Calculated properties

Calculations on SnO2 in #180 with PBEsol yield a volume of the unit cell (9 atoms) of 204.0 Å³.